Simulation summary

Formula, Symmetry, Functional, Result
Cr4Mn3S5SbSe3Zn2, "P31m, no. 157", r²SCAN, cell volume (Z = 1) 328.0 Å³; volume per atom 18.22 Å³
PtSi4Ti3, "Pm, no. 6", GGA-PBE, conventional cell volume (8 atoms) 119.9 Å³
C3Hf2Mo2N, "R3m, no. 160", GGA-PBEsol, unit cell volume (hexagonal axes) 261.8 Å³; number of atoms in the cell 24
Ag5Hg2In5O48S12, "P2/m, no. 10", HSE, unit-cell volume (72 atoms) 1020 Å³
HfS2Se2Ti, "Cm, no. 8", rVV10, unit cell volume (12 atoms) 272.5 Å³; volume per atom 22.71 Å³
Bi2S5Sr2, "P-3m1, no. 164", r²SCAN, unit cell volume (Z = 1) 246.9 Å³
CuNiSe2, "P3m1, no. 156", GGA-PBEsol, unit-cell volume (12 atoms) 215.6 Å³; volume per atom 17.97 Å³
GaN2Sc, "Pmn21, no. 31", r²SCAN, unit cell volume 550.6 Å³; number of atoms in the cell 48
Rb2KNaPt2C4, Cm, GGA-PBEsol, volume of the unit cell (20 atoms) 473.6 Å³; volume per atom 23.68 Å³
C3NV2Zr2, "C2/m, no. 12", HSE, cell volume V (16 atoms) 168.3 Å³; volume per atom 10.52 Å³
SSc2SeTe, "P2/m, no. 10", rVV10, volume of the unit cell (Z = 2) 250.6 Å³
AgCo2Sn4, "R-3m, no. 166", DFT-LDA, "unit-cell volume (hexagonal axes, Z = 3) 391.3 Å³"